Calculated properties

Within r2SCAN+SOC, Rh9FeW2 [P4/mmm, tetragonal] is found to have a MAE per unit volume of 0.91 MJ/m³ and a magnetocrystalline anisotropy (MCA) of 0.95 meV per magnetic atom. CaMnCoC2 [I-4m2] was studied in r2SCAN+SOC, where its MAE per unit volume equals 0.75 MJ/m³ and its magnetocrystalline anisotropy (MCA) equals 0.28 meV per magnetic atom. MnPO4 [P-1, triclinic] was studied in r2SCAN+SOC, where its MAE per unit volume equals 1.21 MJ/m³ and its magnetocrystalline anisotropy (MCA) equals 0.56 meV per magnetic atom. Hf2Co2Si [Cmmm] was studied in r2SCAN+SOC, where its MAE per unit volume equals 1.02 MJ/m³ and its magnetocrystalline anisotropy (MCA) equals 0.25 meV per magnetic atom. Within r2SCAN+SOC, Co2Fe13 [C2/m, monoclinic] is found to have a MAE per unit volume of 0.084 MJ/m³, a magnetocrystalline anisotropy (MCA) of 0.0061 meV per magnetic atom, an anisotropy field of 0.083 T, a dimensionless magnetic hardness (κ) of 0.13, a theoretical limit of the magnetic energy product (BH)_max of 162 kJ/m³ and a spin magnetization of 2.54 T. Au4MnZr [P4/mmm, tetragonal] was studied in r2SCAN+SOC, where its MAE per unit volume equals 1.78 MJ/m³, its magnetocrystalline anisotropy (MCA) equals 1.2 meV per magnetic atom, its anisotropy field equals 11 T, its dimensionless magnetic hardness (κ) equals 3.62, its theoretical limit of the magnetic energy product (BH)_max equals 34 kJ/m³ and its spin magnetization equals 0.41 T. Fe3Co5 [R-3m] was studied in r2SCAN+SOC, where its MAE per unit volume equals -0.50 MJ/m³, its magnetocrystalline anisotropy (MCA) equals -0.035 meV per magnetic atom and its spin magnetization equals 2.33 T. CrMn2B4 [Immm] was studied in r2SCAN+SOC, where its MAE per unit volume equals 0.71 MJ/m³, its magnetocrystalline anisotropy (MCA) equals 0.084 meV per magnetic atom, its anisotropy field equals 2.5 T, its dimensionless magnetic hardness (κ) equals 1.33, its theoretical limit of the magnetic energy product (BH)_max equals 100 kJ/m³ and its spin magnetization equals 0.71 T.